Simulation summary

With r²SCAN+U, we obtain for CrSn(PO4)2 (space group P21/m) a r.m.s. amplitude of vibration of phosphorus parallel to the a axis at 298 K of 0.081 Å, a u_rms(P) along b at 298 K of 0.074 Å, a u_rms,∥c(P, 298 K) of 0.070 Å, a r.m.s. amplitude of vibration of oxygen parallel to the a axis at 298 K of 0.095 Å, a u_rms(O) along b at 298 K of 0.099 Å and a u_rms,∥c(O, 298 K) of 0.094 Å.